DFT (r2SCAN) run on gadolinium niobate (GdNbO4) [C2/c] finished: shear modulus = 59 GPa, modulus of elasticity in tension = 156 GPa
DFT (r2SCAN) run on NiPtZn3Sn2 [P63/mmc] (remark: metallic, and in good metals electrons carry most of the heat) finished: ratio of bulk to shear moduli (K/G) = 2.51, vl = 4.35 km s⁻¹, shear sound velocity = 2.22 km s⁻¹, average sound velocity = 2.49 km s⁻¹, Debye temperature θD = 288 K, theoretical minimum κL = 0.74 W m⁻¹ K⁻¹
DFT (r2SCAN) run on NaTmGe2O6 [C2/c] finished: shortest Ge–O distance = 1.71 Å, shortest Tm–O distance = 2.12 Å, shortest Na–O distance = 2.45 Å
DFT (r2SCAN) run on TiPt5Si [P4/mmm] finished: optical dielectric constant (real part, 633 nm) = 16, imaginary permittivity ε″ at 633 nm = 32
diffusion Monte Carlo on cohesion (with LDA's fixed nodes) run on SiP4Se8 [F-43m] finished: DMC cohesive energy = 2.88 eV atom⁻¹
r²SCAN+rVV10 run on ZrGeTe4 [Cmc21] finished: single-crystal elastic constant C44 = 18.8 GPa, single-crystal elastic constant C55 = 22.2 GPa, single-crystal elastic constant C66 = 15.2 GPa
r²SCAN with HSE06 band edges run on BaHf(BO3)2 [R-3c], Si on B's site, in the growth that favours it most finished: energy of defect formation with the Fermi level at the gap centre = 1.63 eV
r²SCAN+rVV10 with HSE06 band edges run on rhombohedral MgTiO3(0001)/rhombohedral Bi2Te3(0001) heterointerface finished: Ev(MgTiO3) - Ev(Bi2Te3) = -1.32 eV, Ec(MgTiO3) - Ec(Bi2Te3) = 3.69 eV